Task: estimate the PBEsol result for ordered Hg0.5Zn0.5Te in P3m1.
Answer: mean atomic volume 31.2 Å^3/atom

Q: What does LDA give for MgGeN2 (magnesium germanium nitride) in P3m1?
A: The polycrystalline shear modulus in the Voigt-Reuss-Hill approximation is 70.81 GPa, the VRH Young's modulus is 181.6 GPa, the elastic constant C11 is 248.9 GPa, the elastic constant C12 is 99.04 GPa and the elastic constant C13 is 67.27 GPa.

Task: estimate the RPBE result for MnCdTe2 in P-3m1.
Answer: E_f -0.25 eV per atom

Q: What does HSE06 give for Cs5CuO2S in P4/mmm?
A: The theoretical Eg (direct) is 2.20 eV.